{"compound": "CuScSnS3", "space_group": "Pnma", "system": "(001) surface", "method": "DFT (r2SCAN)", "surface ionization energy [eV]": 4.64}